Calculated properties

Calculations on rock-salt GaAs with PBEsol yield a unit cell volume of 150.3 Å³ and a number of atoms in the cell of 8.
Calculations on Mg₃Sc (space group P6₃/mmc) with MACE-MPA-0 (machine-learned potential) yield a volume of the unit cell of 185.0 Å³ and a number of atoms in the cell of 8.
Calculations on W₂Ba₂N₅ (space group C2/m) with r2SCAN yield a cell volume (Z = 2) of 303.7 Å³.
With GFN1-xTB (tight binding), we obtain for B₄NAs₃ (space group Pmm2) a unit cell volume of 89.68 Å³, a number of atoms in the cell of 8 and a volume per atom of 11.21 Å³.
Calculations on In₂PSb (space group P4̄m2) with PBE yield a conventional cell volume of 124.9 Å³ and a number of formula units Z of 1.
With r2SCAN+rVV10, we obtain for TiMg₂Ba₂N₄ (space group P4₂/mcm) a unit cell volume (Z = 2) of 301.9 Å³.
With PET-OMAD-S (machine-learned potential), we obtain for AlV₂C MAX phase a cell volume of 93.36 Å³ and a number of atoms in the cell of 8.
Calculations on Ba6Sn3AlIn2 (space group Cm) with PBEsol yield a cell volume V of 1044 Å³ and a number of formula units Z of 2.
With PBEsol, we obtain for BiAlS₂ (space group R3̄m) a unit cell volume (hexagonal axes) of 258.7 Å³ and a number of formula units Z of 3.
With PBEsol, we obtain for Bi₃SbSeTe₅ (space group Cm) a unit cell volume (20 atoms) of 644.8 Å³.
With PET-MAD-S 1.6 (machine-learned potential), we obtain for Ti₃CN₂ (space group I4/mmm) a conventional cell volume (Z = 2) of 117.4 Å³.
With r2SCAN, we obtain for PtY₄S₃ (space group Cmmm) a unit cell volume (16 atoms) of 354.9 Å³.
Calculations on Na₂TeCl₄Br₂ (space group I4/mmm) with r2SCAN yield a unit cell volume (18 atoms) of 529.7 Å³ and a volume per atom of 29.43 Å³.
With r2SCAN+U, we obtain for Cu3RhF9 (space group Cc) a volume of the unit cell of 655.2 Å³ and a number of atoms in the cell of 52.
With LDA, we obtain for PdK₂C₂ (space group P3̄m1) a volume of the conventional unit cell of 111.7 Å³ and a number of atoms in the cell of 5.
With LAK, we obtain for MoZr₂Cd (space group P4/mmm) a unit cell volume of 86.21 Å³ and a number of formula units Z of 1.